Simulation summary

When a (0001) slab of IrCu [No. 166] (sites: 1) is calculated with RPA, on RPBE's structures, the hydrogen adsorption energy in the random phase approximation is -0.42 eV, the CO adsorption energy (RPA) is -0.68 eV and the RPA adsorption energy of H relative to that of CO is 0.26 eV.